Calculated properties

* Na$_3$Mg$_2$NbO$_6$ (C2/m), neutral Nb-site vacancy, Nb-rich chemical potentials: DFT (PBEsol) E$_{form}$ 15.67 eV
* Be$_2$CdZn$_2$Se$_5$ (R3m), neutral native Be interstitial, 40-atom supercell, referenced to the pure elements: r2SCAN+SOC (remark: doubtful: it includes the strain energy of another functional's geometry) E$_{form}$ 2.38 eV
* Ca$_6$TiO$_8$ (Fm$\bar{3}$m), neutral Cu in an interstitial position, 30-atom supercell, referenced to the pure elements: DFT (r2SCAN) (remark: doubtful) E$_{form}$ 2.94 eV
* Hf$_2$Ti$_3$Rh (R$\bar{3}$m), neutral Rh-site vacancy, 24-atom supercell, referenced to the pure elements: DFT (PBEsol) E$_{form}$ 3.64 eV